At the r2SCAN+rVV10 level, C₁₀H₁₄Cl₆S₂Sb₂ [P2₁/c] shows a C–H nearest-neighbor distance of 1.08 Å, a H–S nearest-neighbor distance of 1.35 Å, a nearest-neighbour spacing d(C–C) of 1.39 Å and a Sb–Cl nearest-neighbor distance of 2.40 Å. According to r2SCAN+rVV10, melt-quenched amorphous Si₀.₉₁Zr₀.₀₉Ox (remark: a learned potential made the glass; the cells have voids) has a Cahill-Pohl minimum thermal conductivity at room temperature of 1.0 W/m-K, a Cahill-Pohl lower limit to the thermal conductivity at high T of 1.1 W/m-K, a longitudinal sound speed cL of 5.50 km s⁻¹ and a shear wave velocity of 3.42 km s⁻¹. At the r2SCAN with HSE06 band edges level, a vacant La site (VLa) in La₆WO₁₂ [R3̄] (at the defect's most favorable μ limit) shows a defect formation energy E^f for a mid-gap Fermi level of 2.59 eV. At the DFT-r2SCAN level, FeB [Cmcm] shows a mean Fe spin moment together with the spin it induces in its surroundings of 1.91 μ_B. According to DFT-r2SCAN, LiScIn₄S₈ [R3m] has a distance to the convex hull of 12 meV per atom, a cohesive energy per atom of 3.90 eV atom⁻¹ and a ρ_calc of 4.07 g/cm^3. According to r2SCAN+U, elpasolite Rb₂KFeF₆ has a formation enthalpy of -2.95 eV atom⁻¹. According to r2SCAN+rVV10, the CuAlTe₂(001) [I4̄2d]/InAs(100) [F4̄3m] interface, coincidence cell 2 (remark: not checked against measurements) has a valence band step from InAs to CuAlTe₂ of 0.59 eV and a conduction band step from InAs to CuAlTe₂ of 2.12 eV. According to DFT-HSE06, a (130)-oriented BaLaAuTe₂S surface [Cmcm] (Au-terminated, with S beneath, from the bulk band edges) has a surface electron affinity χ of 3.01 eV. At the DFT-HSE06 level, CdMgTe2 [P4/mmm] shows a mean atomic volume of 27.2 Å³/atom. At the Stillinger-Weber (force field) level, Hg₂Zn₂Se₃Te [Cm] (+1.2% equibiaxial strain in (001)) shows a minimum optical phonon frequency ω_min at the Γ point (imaginary modes negative) of 55.28 1/cm. According to r2SCAN with HSE06 band edges, C on N's site in MgGeN2 [I-42d] has a no. of unpaired electrons for defect charge +3 of 0.00, a no. of unpaired electrons for defect charge +1 of 2, a no. of unpaired electrons for defect charge 0 of 1 and a no. of unpaired electrons for defect charge -1 of 0.00. According to DFT-r2SCAN, a (001)-oriented EuPdCd surface [Pnma] (Cd-terminated, with Pd beneath) has an azimuthally averaged tensile surface stress of 0.7 N/m. According to r2SCAN+rVV10, CdTcCl₆ [P3̄1m] has a number of 4d electrons per cadmium atom in filled states of 10, a Cd 4d-band center vs. VBM (occupied states) of -7.23 eV, a number of 4d electrons per technetium atom in filled states of 5.1, a Tc 4d-band center vs. VBM (occupied states) of -2.89 eV, a number of 3p electrons per chlorine atom in filled states of 5.4 and a Cl 3p-band center vs. VBM (occupied states) of -2.15 eV. According to r2SCAN+rVV10, Ca₃BiN [P6₃/mmc] has a rigidity modulus of 22.9 GPa, an E-modulus of 58.1 GPa, a lateral contraction ratio ν of 0.27, a ρ_calc of 4.65 g/cm^3, a bulk modulus under hydrostatic loading of 41.7 GPa and a universal elastic anisotropy (AU) of 3.2. According to DFT-r2SCAN, FeMoCo16 [C2/m] has a calculated band gap of 0.00 eV. At the TASK level, AgC₄N₃ [Ima2] ((010) in-plane biaxial strain of +1.6%, no out-of-plane cell relaxation) shows a calculated band gap of 4.29 eV.